[r2SCAN] In3Te2S2 [P-1, no. 2]: unit-cell volume (Z = 1) = 187.6 Å³
[PET-OMat-S (machine-learned potential)] Si3Ge5 [P-43m, no. 215]: volume of the conventional unit cell = 179.1 Å³, number of formula units Z = 1
[r2SCAN+rVV10] Al6ZnAs4Se2S2 [I-4m2, no. 119]: volume of the unit cell = 1367 Å³, number of formula units Z = 4
[r2SCAN] Ta2Sn3HgBa6O18 [I4/m, no. 87]: cell volume V = 874.2 Å³, number of formula units Z = 2
[r2SCAN] Cs2SrPuO6 [Fm-3m]: unit cell volume (40 atoms) = 732.8 Å³
[r2SCAN] Ga3ThCa [Cmcm, no. 63]: unit cell volume (Z = 4) = 473.4 Å³
[r2SCAN] CoCrB8 [P2/m, no. 10]: volume of the conventional unit cell = 72.70 Å³, number of atoms in the cell = 10
[r2SCAN] AgCs2AsBr6 [Fm-3m, no. 225]: unit cell volume (40 atoms) = 1318 Å³, volume per atom = 32.94 Å³
[r2SCAN+rVV10] Sn5BF13 [P2_1/c, no. 14]: unit-cell volume = 1221 Å³, number of formula units Z = 4, volume per atom = 16.07 Å³
[PET-MAD-S 1.6 (machine-learned potential)] PdBr4 [I4_1md, no. 109]: unit cell volume = 546.7 Å³, number of atoms in the cell = 20
[PBEsol] TiSb [P213]: volume of the unit cell (8 atoms) = 152.4 Å³
[N12] Hf2BC [Amm2, no. 38]: unit-cell volume = 94.35 Å³, number of formula units Z = 2
[PBE+U] LiFe2OF5 [Cm]: volume of the conventional unit cell = 225.4 Å³, number of atoms in the cell = 18
[PBEsol] SRO [Imma, no. 74]: conventional cell volume = 238.5 Å³, number of formula units Z = 4
[r2SCAN] CrTlNaO4 [P2_1/m, no. 11]: unit cell volume (14 atoms) = 236.3 Å³
[rigid-ion Morse (force field)] α-PbO2-type GeO2 [Pbcn]: cell volume V (Z = 4) = 112.2 Å³, volume per atom = 9.350 Å³